Computed values

| crystal | space group | theory | result |
|---|---|---|---|
| Ba3 Gd3 Na1 Pt1 Sr6 Te12 | P1 | r2SCAN | unit cell volume 1920 Å³; number of atoms in the cell 52 |
| Ga1 Ir1 O4 | I4_1md | r2SCAN | unit cell volume (24 atoms) 247.4 Å³ |
| Nb1 Re1 S4 | R3m | r2SCAN+D3(BJ) | unit cell volume (hexagonal axes, 18 atoms) 326.4 Å³ |
| C1 N3 Ti4 | Pm-3m | PBEsol | unit cell volume 75.37 Å³; number of formula units Z 1 |
| Cu2 O5 Y2 | Pnma | HSE06 | unit cell volume 497.2 Å³; number of formula units Z 4 |
| zinc-blende gallium nitride | F-43m | PBE+D3(BJ)+SOC | unit cell volume 93.11 Å³; number of formula units Z 4; volume per atom 11.64 Å³ |
| CaYMg | P4/nmm | r2SCAN | unit cell volume (6 atoms) 196.0 Å³ |
| FrGdMo2O8 | P2/c | r2SCAN+U | unit cell volume 404.4 Å³; number of formula units Z 2 |
| Fe2 Ga1 O4 | Imma | MACE-MPA-0 (machine-learned potential) | unit cell volume 317.6 Å³; number of formula units Z 4 |
| Ir2 Mo1 | Immm | r2SCAN | unit cell volume (Z = 2) 87.48 Å³ |
| half-Heusler TiPtGe | F-43m | r2SCAN | unit cell volume 210.3 Å³; number of formula units Z 4; volume per atom 17.53 Å³ |
| Li1 Pt6 Ti1 | P4/mmm | r2SCAN | unit cell volume (8 atoms) 117.2 Å³; volume per atom 14.65 Å³ |
| Hf1 S6 Ti2 | C2/m | r2SCAN+D3(BJ) | unit cell volume 364.1 Å³; number of formula units Z 2 |
| N5 Ta2 Ti2 Zr1 | Immm | PET-OMat-S (machine-learned potential) | unit cell volume 212.5 Å³; number of atoms in the cell 20; volume per atom 10.62 Å³ |
| ScB3N4 | P-4m2 | mBEEF | unit cell volume (Z = 1) 60.43 Å³ |
| Ag2 Cu7 Ni1 Pt2 | Pmm2 | EAM (force field) | unit cell volume (Z = 1) 154.8 Å³; volume per atom 12.90 Å³ |
| α-germanium selenide | - | vdW-DF2 | unit cell volume (Z = 4) 232.2 Å³ |
| O2 Sc2 Te1 | I4/mmm | r2SCAN+rVV10 | unit cell volume 160.5 Å³; number of formula units Z 2; volume per atom 16.05 Å³ |
| As1 Li2 N1 Pb1 | P4/mmm | RPBE | unit cell volume (Z = 1) 87.55 Å³ |
| IrCuS4 | P2/m | PET-MAD-S 1.6 (machine-learned potential) | unit cell volume (Z = 1) 106.5 Å³ |
| cubic potassium hexachlorostannate | Fm-3m | r2SCAN | unit cell volume (Z = 4) 998.8 Å³ |
| C3 Si5 | Pm | SevenNet-l3i5 (machine-learned potential) | unit cell volume (8 atoms) 104.5 Å³ |
| Ag1 Al4 Co1 Ni2 | P4/mmm | rev-vdW-DF2 | unit cell volume (Z = 1) 102.8 Å³ |
| Ag1 F3 Ge1 | Pbca | r2SCAN | unit cell volume 681.6 Å³; number of atoms in the cell 40; volume per atom 17.04 Å³ |